Calculated properties

At the r2SCAN+U level, SrMnTeO6 (space group P312, No. 149) shows an electron DOS effective mass of 6.8 m0, an effective density of states for electrons at room temperature of 4.4e+20 per cm³, an energy difference from the first conduction band to the next with the same spin of 0.03 eV, a hole eff. mass of 19 m0, a DOS effective mass m*_DOS (holes) of 10 m0 and a hole effective density of states (Nv) at room temperature of 8.4e+20 per cm³.
At the PBEsol+DMFT level, Mn2Co3Al (space group Cmmm) shows a largest long-lived d-shell local moment in the paramagnetic state of 3.228 μB and a highest instantaneous on-site magnetic moment of the d electrons of 3.457 μB.